Calculated properties

When monoclinic TaSbO4 (C2/c, #15) is calculated with r²SCAN, the unit cell volume is 328.6 Å³ and the number of formula units Z is 4.

We ran PBEsol on trigonal BaP2O6 (barium metaphosphate) (P-31m, #162) and found that its unit cell volume is 105.5 Å³, its number of formula units Z is 1 and its volume per atom is 11.72 Å³.